{"compound": "face-centered cubic Ag", "system": "+0.75% (001) biaxial strain", "method": "DFT (PBEsol)", "longest Ag bond length in the first coordination shell [angstrom]": 2.887}